Calculated properties

According to r²SCAN+U, NaCeCdCl₆ (P3̄1c) has an E above hull of 43 meV per atom and a density ρ of 3.20 g cm⁻³.
According to r²SCAN+rVV10, Tl₂ZnSnTe₄ (I4̄2m) has an E above hull of 0.0 meV per atom, a cohesive energy of the solid of 2.86 eV atom⁻¹, a density ρ of 7.26 g cm⁻³ and a ΔHf (incl. SOC) of -0.335 eV atom⁻¹.